La3BiO6 (space group R-3); r2SCAN shifted to the HSE06 gap + spin-orbit coupling; refractive index at long wavelengths 2.11; electronic permittivity 4.46; refractive index at 589 nm 2.19; birefringence at long wavelengths 0.027; birefringence at 589 nm 0.035; Abbe number 20
Sc3SBr4Cl3 (space group P3m1); r2SCAN+rVV10 shifted to the HSE06 gap; refractive index at long wavelengths 2.01; electronic permittivity 4.05; refractive index at 589 nm 2.09; birefringence at long wavelengths 0.091; birefringence at 589 nm 0.109; Abbe number 19
SrMoON2 (space group Pmc21); r2SCAN shifted to the HSE06 gap; refractive index at long wavelengths 2.90; electronic permittivity 8.41; refractive index at 589 nm 3.51; birefringence at long wavelengths 0.778; birefringence at 589 nm 2.069; onset of direct absorption at 1 per μm 1.77 eV
K2HoYSe4 (space group P2/m); r2SCAN+rVV10 shifted to the HSE06 gap; refractive index at long wavelengths 2.27; electronic permittivity 5.16; refractive index at 589 nm 2.41; birefringence at long wavelengths 0.118; birefringence at 589 nm 0.162; onset of direct absorption at 1 per μm 3.56 eV
NaBa3TaO6 (space group R-3c); r2SCAN shifted to the HSE06 gap; refractive index at long wavelengths 1.94; electronic permittivity 3.75; refractive index at 589 nm 1.98; birefringence at long wavelengths 0.010; birefringence at 589 nm 0.009; Abbe number 35
HgAl2Po4 (space group I-4); r2SCAN+rVV10 shifted to the HSE06 gap; refractive index at long wavelengths 3.33; electronic permittivity 11.1; refractive index at 589 nm 4.28; birefringence at long wavelengths 0.093; birefringence at 589 nm 0.009; onset of direct absorption at 1 per μm 0.93 eV
Rb5AgAs2 (space group P63/mmc); r2SCAN+rVV10 shifted to the HSE06 gap; refractive index at long wavelengths 2.46; electronic permittivity 6.04; refractive index at 589 nm 3.14; birefringence at long wavelengths 0.455; birefringence at 589 nm 1.220; onset of direct absorption at 1 per μm 1.53 eV
CsTcHBr6 (space group P-1); r2SCAN+rVV10 shifted to the HSE06 gap; refractive index at long wavelengths 2.13; electronic permittivity 4.56; refractive index at 589 nm 2.33; birefringence at long wavelengths 0.238; birefringence at 589 nm 0.324; onset of direct absorption at 1 per μm 2.52 eV
CsMgPO4·6H2O (space group F-43m); r2SCAN shifted to the HSE06 gap; refractive index at long wavelengths 1.49; electronic permittivity 2.23; refractive index at 589 nm 1.50; Abbe number 79; onset of direct absorption at 1 per μm 7.59 eV; theoretical onset above band gap 1.15 eV
Cu2TeSeS2 (space group Cmc21); r2SCAN shifted to the HSE06 gap; refractive index at long wavelengths 3.59; electronic permittivity 12.9; refractive index at 589 nm 4.01; birefringence at long wavelengths 1.160; birefringence at 589 nm 1.366; onset of direct absorption at 1 per μm 1.15 eV
TlCaVBr6 (space group C2/c); r2SCAN+U+rVV10 shifted to the HSE06 gap; refractive index at long wavelengths 1.97; electronic permittivity 3.88; refractive index at 589 nm 2.13; birefringence at long wavelengths 0.026; birefringence at 589 nm 0.091; onset of direct absorption at 1 per μm 2.20 eV
CsRb3Au2P2 (space group Pm); r2SCAN+rVV10 shifted to the HSE06 gap; refractive index at long wavelengths 2.56; electronic permittivity 6.57; refractive index at 589 nm 3.14; birefringence at long wavelengths 0.500; birefringence at 589 nm 0.981; onset of direct absorption at 1 per μm 1.74 eV
TlZnP3O9 (space group Pbcm); r2SCAN shifted to the HSE06 gap; refractive index at long wavelengths 1.67; electronic permittivity 2.80; refractive index at 589 nm 1.69; birefringence at long wavelengths 0.007; birefringence at 589 nm 0.009; Abbe number 50
BaFeN2 (space group Cmce); r2SCAN shifted to the HSE06 gap; refractive index at long wavelengths 3.26; electronic permittivity 10.6; refractive index at 589 nm 3.23; birefringence at long wavelengths 0.865; birefringence at 589 nm 0.222; onset of direct absorption at 1 per μm 1.76 eV
Ra2IBrF2 (space group P4mm); r2SCAN shifted to the HSE06 gap + spin-orbit coupling; refractive index at long wavelengths 1.83; electronic permittivity 3.34; refractive index at 589 nm 1.86; birefringence at long wavelengths 0.012; birefringence at 589 nm 0.013; Abbe number 37
Na3ScTi2Se6 (space group C2/m); r2SCAN shifted to the HSE06 gap; refractive index at long wavelengths 2.59; electronic permittivity 6.73; refractive index at 589 nm 3.19; birefringence at long wavelengths 0.378; birefringence at 589 nm 1.172; onset of direct absorption at 1 per μm 1.96 eV
CsK3Br4 (space group Cmmm); r2SCAN+rVV10 shifted to the HSE06 gap; refractive index at long wavelengths 1.62; electronic permittivity 2.61; refractive index at 589 nm 1.64; birefringence at long wavelengths 0.002; birefringence at 589 nm 0.002; Abbe number 38
(C6H6O2)(C10H2N4) (space group P-1); r2SCAN+rVV10 shifted to the HSE06 gap; refractive index at long wavelengths 1.95; electronic permittivity 3.79; birefringence at long wavelengths 0.504; birefringence at 589 nm 2.057; onset of direct absorption at 1 per μm 1.67 eV; theoretical onset above band gap 0.14 eV
C16H18O6 (space group P-1); r2SCAN+rVV10 shifted to the HSE06 gap; refractive index at long wavelengths 1.82; electronic permittivity 3.32; refractive index at 589 nm 1.94; birefringence at long wavelengths 0.617; birefringence at 589 nm 0.844; onset of direct absorption at 1 per μm 3.27 eV
NH4Ni(HCO2)Cl2 (space group C2/c); r2SCAN+U+rVV10 shifted to the HSE06 gap; refractive index at long wavelengths 1.69; electronic permittivity 2.86; refractive index at 589 nm 1.72; birefringence at long wavelengths 0.136; birefringence at 589 nm 0.145; Abbe number 42
CaReO4Cl·2H2O (space group Cmcm); r2SCAN shifted to the HSE06 gap; refractive index at long wavelengths 1.77; electronic permittivity 3.15; refractive index at 589 nm 1.81; birefringence at long wavelengths 0.013; birefringence at 589 nm 0.013; Abbe number 33
barium zirconium borate (BaZr(BO3)2) (space group R-3c); r2SCAN shifted to the HSE06 gap; refractive index at long wavelengths 1.77; electronic permittivity 3.13; refractive index at 589 nm 1.79; birefringence at long wavelengths 0.080; birefringence at 589 nm 0.084; Abbe number 50
TlScCl4 (space group P2/c); r2SCAN+rVV10 shifted to the HSE06 gap; refractive index at long wavelengths 1.88; electronic permittivity 3.54; refractive index at 589 nm 1.93; birefringence at long wavelengths 0.066; birefringence at 589 nm 0.078; Abbe number 24
MnFe3(PO4)4 (space group Pm); r2SCAN+U shifted to the HSE06 gap; refractive index at long wavelengths 1.85; electronic permittivity 3.43; refractive index at 589 nm 1.91; birefringence at long wavelengths 0.077; birefringence at 589 nm 0.094; Abbe number 16
CaCu(CO3)2 (space group P-1); r2SCAN shifted to the HSE06 gap; refractive index at long wavelengths 1.71; electronic permittivity 2.92; refractive index at 589 nm 1.73; birefringence at long wavelengths 0.250; birefringence at 589 nm 0.272; Abbe number 39
C11H14O3 (space group P1); r2SCAN+rVV10 shifted to the HSE06 gap; refractive index at long wavelengths 1.64; electronic permittivity 2.70; refractive index at 589 nm 1.66; birefringence at long wavelengths 0.069; birefringence at 589 nm 0.078; Abbe number 52
Na2HgOCl2 (space group Cmcm); r2SCAN+rVV10 shifted to the HSE06 gap; refractive index at long wavelengths 1.69; electronic permittivity 2.84; refractive index at 589 nm 1.71; birefringence at long wavelengths 0.117; birefringence at 589 nm 0.127; Abbe number 34
β-rhenium dioxide; r2SCAN shifted to the HSE06 gap; refractive index at long wavelengths 4.08; electronic permittivity 16.7; refractive index at 589 nm 2.61; birefringence at long wavelengths 0.780; birefringence at 589 nm 1.087; onset of direct absorption at 1 per μm 1.50 eV
PoS2 (space group C2/m); r2SCAN shifted to the HSE06 gap + spin-orbit coupling; refractive index at long wavelengths 3.44; electronic permittivity 11.9; refractive index at 589 nm 4.83; birefringence at long wavelengths 1.156; birefringence at 589 nm 2.588; onset of direct absorption at 1 per μm 1.37 eV
KY2NbO6 (space group C2/m); r2SCAN shifted to the HSE06 gap; refractive index at long wavelengths 1.95; electronic permittivity 3.79; refractive index at 589 nm 1.98; birefringence at long wavelengths 0.018; birefringence at 589 nm 0.021; Abbe number 40
Rb3KAs2O5 (space group Cm); r2SCAN shifted to the HSE06 gap; refractive index at long wavelengths 1.71; electronic permittivity 2.94; refractive index at 589 nm 1.75; birefringence at long wavelengths 0.066; birefringence at 589 nm 0.080; Abbe number 28
double perovskite Ca2MgIrO6; r2SCAN shifted to the HSE06 gap; refractive index at long wavelengths 2.47; electronic permittivity 6.08; refractive index at 589 nm 3.21; birefringence at long wavelengths 0.106; birefringence at 589 nm 0.499; onset of direct absorption at 1 per μm 2.04 eV